| Compound | Symmetry | Method | Result |
|---|---|---|---|
| hexagonal La2PtSb2 | P63/mmc | SevenNet-l3i5 (machine-learned potential) | volume of the unit cell 297.6 Å³; number of formula units Z 2 |
| trigonal CsTa3O6(SeO3)2 | P-3m1 | r2SCAN | volume of the unit cell 284.6 Å³; number of atoms in the cell 18 |
| rhombohedral Ti4V3 | R-3m | r2SCAN | volume of the unit cell (hexagonal axes, Z = 3) 340.6 Å³ |
| monoclinic Cu2PbO2 | C2/c | MACE-MPA-0 (machine-learned potential) | volume of the unit cell 313.0 Å³; number of atoms in the cell 20 |
| cubic Cs2ThCl6 | Fm-3m | r2SCAN | volume of the unit cell 1271 Å³; number of atoms in the cell 36; volume per atom 35.29 Å³ |
| orthorhombic Li3SbS4 | Pban | r2SCAN+rVV10 | volume of the unit cell 347.2 Å³; number of formula units Z 2 |
| rhombohedral KGdPt3Sn | R3m | r2SCAN | volume of the unit cell (hexagonal axes, 18 atoms) 366.7 Å³; volume per atom 20.37 Å³ |
| hexagonal NiGe | P63/mmc | PET-OMat-S (machine-learned potential) | volume of the unit cell (Z = 2) 56.59 Å³ |
| tetragonal WGe2 | I4/mmm | RPBE | volume of the unit cell (6 atoms) 93.97 Å³ |
| tetragonal La2Pd4P3 | I-4m2 | MACE-MPA-0 (machine-learned potential) | volume of the unit cell (18 atoms) 343.8 Å³ |
| La2NiPtGa4Al8 | I4/mmm | r2SCAN+rVV10 | volume of the unit cell (32 atoms) 584.3 Å³ |
| trigonal Li3GdSb2 | P-3m1 | r2SCAN | volume of the unit cell 129.8 Å³; number of atoms in the cell 6; volume per atom 21.64 Å³ |